Within r2SCAN, AlSiCN in P3m1 (at 300 K) is found to have a lattice contribution to the thermal conductivity of 300 W/mK, a monoisotopic lattice thermal conductivity of 310 W/mK, a κ<sub>lat</sub> (grain size 100 nm) of 81 W/mK, a phonon thermal diffusivity D<sub>ph</sub> of 130 mm²/s, a heat capacity at constant volume (C<sub>v</sub>) of 2.27 MJ/(m³ K) and an anharmonic phonon linewidth as a percentage of phonon frequency (weighted by heat capacity) of 0.18.
Within r2SCAN+U, tetragonal VO<sub>2</sub> in No. 87 (calculated at 600 K) is found to have a phonon thermal conductivity along the a axis of 4.0 W/mK, a LTC along the b-axis of 4.0 W/mK and a lattice thermal conductivity along [001] of 8.9 W/mK.
trigonal ZnPtIrO<sub>6</sub> in No. 163 (calculated at 300 K) was studied in r2SCAN, where its lattice contribution to the thermal conductivity equals 6.4 W/mK, its monoisotopic lattice thermal conductivity equals 6.4 W/mK, its κ<sub>lat</sub> (grain size 100 nm) equals 4.5 W/mK, its phonon thermal diffusivity D<sub>ph</sub> equals 2.3 mm²/s, its heat capacity at constant volume (C<sub>v</sub>) equals 2.80 MJ/(m³ K) and its anharmonic phonon linewidth as a percentage of phonon frequency (weighted by heat capacity) equals 1.7.
Within r2SCAN, monoclinic YSnF<sub>7</sub> in No. 14 (calculated at 300 K) is found to have a lattice contribution to the thermal conductivity of 2.4 W/mK, a monoisotopic lattice thermal conductivity of 2.4 W/mK, a κ<sub>lat</sub> (grain size 100 nm) of 1.9 W/mK, a phonon thermal diffusivity D<sub>ph</sub> of 0.99 mm²/s, a heat capacity at constant volume (C<sub>v</sub>) of 2.39 MJ/(m³ K) and an anharmonic phonon linewidth as a percentage of phonon frequency (weighted by heat capacity) of 3.0.
orthorhombic NdBO<sub>3</sub> in No. 62 (calculated at 600 K) was studied in r2SCAN, where its lattice contribution to the thermal conductivity equals 2.2 W/mK, its monoisotopic lattice thermal conductivity equals 2.4 W/mK, its κ<sub>lat</sub> (grain size 100 nm) equals 1.9 W/mK, its phonon thermal diffusivity D<sub>ph</sub> equals 0.72 mm²/s, its heat capacity at constant volume (C<sub>v</sub>) equals 3.01 MJ/(m³ K) and its anharmonic phonon linewidth as a percentage of phonon frequency (weighted by heat capacity) equals 6.1.
Within r2SCAN, LaBiO3 in R-3 (at 300 K) is found to have a lattice contribution to the thermal conductivity of 2.2 W/mK, a monoisotopic lattice thermal conductivity of 2.2 W/mK, a κ<sub>lat</sub> (grain size 100 nm) of 1.8 W/mK, a phonon thermal diffusivity D<sub>ph</sub> of 1.0 mm²/s, a heat capacity at constant volume (C<sub>v</sub>) of 2.08 MJ/(m³ K) and an anharmonic phonon linewidth as a percentage of phonon frequency (weighted by heat capacity) of 5.9.
Within r2SCAN, laffittite (AgHgAsS<sub>3</sub>) (calculated at 300 K) is found to have a phonon thermal conductivity along the a axis of 0.39 W/mK, a LTC along the b-axis of 0.37 W/mK and a lattice thermal conductivity along [001] of 0.34 W/mK.
Within r2SCAN, Yb(SeO3)Cl in Pnma (at 300 K) is found to have a lattice contribution to the thermal conductivity of 1.8 W/mK, a monoisotopic lattice thermal conductivity of 1.8 W/mK, a κ<sub>lat</sub> (grain size 100 nm) of 1.5 W/mK, a phonon thermal diffusivity D<sub>ph</sub> of 0.94 mm²/s, a heat capacity at constant volume (C<sub>v</sub>) of 1.87 MJ/(m³ K) and an anharmonic phonon linewidth as a percentage of phonon frequency (weighted by heat capacity) of 3.6.
Within r2SCAN, monoclinic CuMg(SeO<sub>3</sub>)<sub>2</sub> in No. 12 (calculated at 300 K) is found to have a phonon thermal conductivity along the a axis of 5.5 W/mK, a LTC along the b-axis of 12 W/mK and a lattice thermal conductivity along [001] of 8.1 W/mK.
monoclinic Ca<sub>2</sub>Si<sub>9</sub>B<sub>36</sub>C in No. 8 (calculated at 600 K) was studied in r2SCAN (remark: metallic, and in good metals electrons carry most of the heat; the lattice part leaves out scattering by electrons, so may be too high), where its phonon thermal conductivity along the a axis equals 14 W/mK, its LTC along the b-axis equals 11 W/mK and its lattice thermal conductivity along [001] equals 14 W/mK.
Within r2SCAN+rVV10, monoclinic BaAs<sub>2</sub>P in No. 12 (calculated at 600 K) is found to have a phonon thermal conductivity along the a axis of 1.1 W/mK, a LTC along the b-axis of 1.1 W/mK and a lattice thermal conductivity along [001] of 1.4 W/mK.
Within r2SCAN, monoclinic Al<sub>2</sub>O<sub>3</sub> in No. 12 (calculated at 600 K) is found to have a phonon thermal conductivity along the a axis of 5.5 W/mK, a LTC along the b-axis of 7.8 W/mK and a lattice thermal conductivity along [001] of 8.0 W/mK.
Ba2Ta6O15(SeO3)2 in C2/m (at 300 K) was studied in r2SCAN, where its lattice contribution to the thermal conductivity equals 2.1 W/mK, its monoisotopic lattice thermal conductivity equals 2.1 W/mK, its κ<sub>lat</sub> (grain size 100 nm) equals 1.9 W/mK, its phonon thermal diffusivity D<sub>ph</sub> equals 0.98 mm²/s, its heat capacity at constant volume (C<sub>v</sub>) equals 2.19 MJ/(m³ K) and its anharmonic phonon linewidth as a percentage of phonon frequency (weighted by heat capacity) equals 3.8.
monoclinic Gd<sub>2</sub>MoO<sub>6</sub> in No. 15 (calculated at 600 K) was studied in r2SCAN, where its lattice contribution to the thermal conductivity equals 1.7 W/mK, its monoisotopic lattice thermal conductivity equals 1.7 W/mK, its κ<sub>lat</sub> (grain size 100 nm) equals 1.5 W/mK, its phonon thermal diffusivity D<sub>ph</sub> equals 0.58 mm²/s, its heat capacity at constant volume (C<sub>v</sub>) equals 2.90 MJ/(m³ K) and its anharmonic phonon linewidth as a percentage of phonon frequency (weighted by heat capacity) equals 5.3.
Within r2SCAN+rVV10, gamma-Sr<sub>2</sub>GeSe<sub>4</sub> (calculated at 300 K) is found to have a lattice contribution to the thermal conductivity of 0.61 W/mK, a monoisotopic lattice thermal conductivity of 0.62 W/mK, a κ<sub>lat</sub> (grain size 100 nm) of 0.54 W/mK, a phonon thermal diffusivity D<sub>ph</sub> of 0.44 mm²/s, a heat capacity at constant volume (C<sub>v</sub>) of 1.38 MJ/(m³ K) and an anharmonic phonon linewidth as a percentage of phonon frequency (weighted by heat capacity) of 3.6.
Within r2SCAN+rVV10, trigonal BaMg<sub>2</sub>Sb<sub>2</sub> in No. 164 (calculated at 300 K) is found to have a phonon thermal conductivity along the a axis of 7.7 W/mK, a LTC along the b-axis of 7.7 W/mK and a lattice thermal conductivity along [001] of 7.0 W/mK.
MgBe2S3 in Cc (at 300 K) was studied in r2SCAN, where its lattice contribution to the thermal conductivity equals 22 W/mK, its monoisotopic lattice thermal conductivity equals 23 W/mK, its κ<sub>lat</sub> (grain size 100 nm) equals 11 W/mK, its phonon thermal diffusivity D<sub>ph</sub> equals 11 mm²/s, its heat capacity at constant volume (C<sub>v</sub>) equals 1.94 MJ/(m³ K) and its anharmonic phonon linewidth as a percentage of phonon frequency (weighted by heat capacity) equals 0.65.
Within r2SCAN, orthorhombic Pt<sub>3</sub>Ge<sub>2</sub> in No. 62 (calculated at 300 K) (remark: metallic, and in good metals electrons carry most of the heat; the lattice part leaves out scattering by electrons, so may be too high) is found to have a phonon thermal conductivity along the a axis of 1.1 W/mK, a LTC along the b-axis of 1.5 W/mK and a lattice thermal conductivity along [001] of 1.2 W/mK.
Within r2SCAN+rVV10, orthorhombic Rb<sub>2</sub>CuBr<sub>2</sub>Cl<sub>2</sub> in No. 64 (calculated at 300 K) is found to have a lattice contribution to the thermal conductivity of 0.83 W/mK, a monoisotopic lattice thermal conductivity of 0.83 W/mK, a κ<sub>lat</sub> (grain size 100 nm) of 0.71 W/mK, a phonon thermal diffusivity D<sub>ph</sub> of 0.61 mm²/s, a heat capacity at constant volume (C<sub>v</sub>) of 1.36 MJ/(m³ K) and an anharmonic phonon linewidth as a percentage of phonon frequency (weighted by heat capacity) of 5.5.
hexagonal CuF<sub>3</sub> in No. 182 (calculated at 300 K) was studied in r2SCAN, where its phonon thermal conductivity along the a axis equals 13 W/mK, its LTC along the b-axis equals 13 W/mK and its lattice thermal conductivity along [001] equals 21 W/mK.
tetragonal CaScS<sub>2</sub>F in No. 129 (calculated at 600 K) was studied in r2SCAN, where its phonon thermal conductivity along the a axis equals 4.0 W/mK, its LTC along the b-axis equals 4.0 W/mK and its lattice thermal conductivity along [001] equals 1.9 W/mK.
cubic RhSbS in No. 198 (calculated at 600 K) was studied in r2SCAN, where its lattice contribution to the thermal conductivity equals 9.3 W/mK, its monoisotopic lattice thermal conductivity equals 9.4 W/mK, its κ<sub>lat</sub> (grain size 100 nm) equals 5.4 W/mK, its phonon thermal diffusivity D<sub>ph</sub> equals 4.3 mm²/s, its heat capacity at constant volume (C<sub>v</sub>) equals 2.17 MJ/(m³ K) and its anharmonic phonon linewidth as a percentage of phonon frequency (weighted by heat capacity) equals 0.77.
monoclinic Sr<sub>2</sub>Ni<sub>2</sub>ZrS<sub>5</sub> in No. 12 (calculated at 300 K) was studied in r2SCAN, where its lattice contribution to the thermal conductivity equals 1.9 W/mK, its monoisotopic lattice thermal conductivity equals 1.9 W/mK, its κ<sub>lat</sub> (grain size 100 nm) equals 1.6 W/mK, its phonon thermal diffusivity D<sub>ph</sub> equals 0.99 mm²/s, its heat capacity at constant volume (C<sub>v</sub>) equals 1.92 MJ/(m³ K) and its anharmonic phonon linewidth as a percentage of phonon frequency (weighted by heat capacity) equals 2.8.
Within r2SCAN+rVV10, trigonal YCuTe<sub>2</sub> in No. 156 (calculated at 300 K) is found to have a lattice contribution to the thermal conductivity of 4.2 W/mK, a monoisotopic lattice thermal conductivity of 4.2 W/mK, a κ<sub>lat</sub> (grain size 100 nm) of 2.5 W/mK, a phonon thermal diffusivity D<sub>ph</sub> of 2.9 mm²/s, a heat capacity at constant volume (C<sub>v</sub>) of 1.45 MJ/(m³ K) and an anharmonic phonon linewidth as a percentage of phonon frequency (weighted by heat capacity) of 1.8.
Within r2SCAN, L12 Mn<sub>3</sub>Ir (calculated at 300 K) (remark: These force constants put the top of the spectrum at 283 cm⁻¹, where frozen waves give 303, so the fit is doubtful; metallic, and in good metals electrons carry most of the heat; the lattice part leaves out scattering by electrons, so may be too high) is found to have a lattice contribution to the thermal conductivity of 12 W/mK, a monoisotopic lattice thermal conductivity of 12 W/mK, a κ<sub>lat</sub> (grain size 100 nm) of 9.0 W/mK, a phonon thermal diffusivity D<sub>ph</sub> of 4.3 mm²/s, a heat capacity at constant volume (C<sub>v</sub>) of 2.78 MJ/(m³ K) and an anharmonic phonon linewidth as a percentage of phonon frequency (weighted by heat capacity) of 0.83.
Within r2SCAN+U, BaCo(PO4)2 in R-3 (at 300 K) is found to have a lattice contribution to the thermal conductivity of 5.6 W/mK, a monoisotopic lattice thermal conductivity of 5.6 W/mK, a κ<sub>lat</sub> (grain size 100 nm) of 4.1 W/mK, a phonon thermal diffusivity D<sub>ph</sub> of 2.5 mm²/s, a heat capacity at constant volume (C<sub>v</sub>) of 2.26 MJ/(m³ K) and an anharmonic phonon linewidth as a percentage of phonon frequency (weighted by heat capacity) of 1.6.
beta-CeS<sub>2</sub> (calculated at 600 K) was studied in r2SCAN, where its lattice contribution to the thermal conductivity equals 1.4 W/mK, its monoisotopic lattice thermal conductivity equals 1.4 W/mK, its κ<sub>lat</sub> (grain size 100 nm) equals 1.2 W/mK, its phonon thermal diffusivity D<sub>ph</sub> equals 0.80 mm²/s, its heat capacity at constant volume (C<sub>v</sub>) equals 1.80 MJ/(m³ K) and its anharmonic phonon linewidth as a percentage of phonon frequency (weighted by heat capacity) equals 4.2.
Within r2SCAN+rVV10, rhombohedral MgGa<sub>2</sub>Te<sub>4</sub> in No. 166 (calculated at 600 K) is found to have a lattice contribution to the thermal conductivity of 1.9 W/mK, a monoisotopic lattice thermal conductivity of 2.0 W/mK, a κ<sub>lat</sub> (grain size 100 nm) of 1.5 W/mK, a phonon thermal diffusivity D<sub>ph</sub> of 1.5 mm²/s, a heat capacity at constant volume (C<sub>v</sub>) of 1.33 MJ/(m³ K) and an anharmonic phonon linewidth as a percentage of phonon frequency (weighted by heat capacity) of 3.9.
orthorhombic Cu<sub>3</sub>TaTe<sub>2</sub>Se<sub>2</sub> in No. 35 (calculated at 300 K) was studied in r2SCAN+rVV10, where its lattice contribution to the thermal conductivity equals 4.8 W/mK, its monoisotopic lattice thermal conductivity equals 4.9 W/mK, its κ<sub>lat</sub> (grain size 100 nm) equals 2.5 W/mK, its phonon thermal diffusivity D<sub>ph</sub> equals 2.9 mm²/s, its heat capacity at constant volume (C<sub>v</sub>) equals 1.65 MJ/(m³ K) and its anharmonic phonon linewidth as a percentage of phonon frequency (weighted by heat capacity) equals 1.4.
Within r2SCAN, tetragonal RbAuO in No. 139 (calculated at 300 K) is found to have a lattice contribution to the thermal conductivity of 1.6 W/mK, a monoisotopic lattice thermal conductivity of 1.6 W/mK, a κ<sub>lat</sub> (grain size 100 nm) of 1.2 W/mK, a phonon thermal diffusivity D<sub>ph</sub> of 1.1 mm²/s, a heat capacity at constant volume (C<sub>v</sub>) of 1.53 MJ/(m³ K) and an anharmonic phonon linewidth as a percentage of phonon frequency (weighted by heat capacity) of 2.7.
α-Sr<sub>3</sub>(PO<sub>4</sub>)<sub>2</sub> (calculated at 300 K) was studied in r2SCAN, where its lattice thermal conductivity along [001] equals 2.0 W/mK.
Within r2SCAN, tetragonal BeSe in No. 136 (calculated at 300 K) is found to have a phonon thermal conductivity along the a axis of 32 W/mK, a LTC along the b-axis of 32 W/mK and a lattice thermal conductivity along [001] of 55 W/mK.